{"compound": "tetragonal ordered Sn0.25Ge0.75O", "space_group": "I4mm, No. 107", "method": "hybrid DFT (HSE06)", "remark": "doubtful: it includes the strain energy of another functional's geometry", "alloy formation enthalpy from the P4/nmm parent compounds SnO and GeO [meV per atom]": 5.257}